Simulation summary

| Compound | Symmetry | Theory | Resistivity × MFP, worst axis [×10⁻¹⁶ Ω m²] |
|---|---|---|---|
| BaSr2Al4 | Immm | r2SCAN meta-GGA | 42.2 |
| SrYRu2Si2 | P4mm | r2SCAN meta-GGA | 22.9 |
| Cr3MnRh4 | I4/mmm | r2SCAN meta-GGA | 10.4 |
| NbBS | P-3m1 | r²SCAN+rVV10 | 576 |
| CaAu2Zn2Ga2 | R-3m | r2SCAN meta-GGA | 20.6 |
| YCu3Zn2 | Cmmm | r2SCAN meta-GGA | 11.3 |
| In3Sn | I4/mmm | r2SCAN meta-GGA | 8.75 |
| YAg6Ge2 | P4/mmm | r2SCAN meta-GGA | 17.1 |
| Sc2MoNi9 | P4/mmm | r2SCAN meta-GGA | 210 |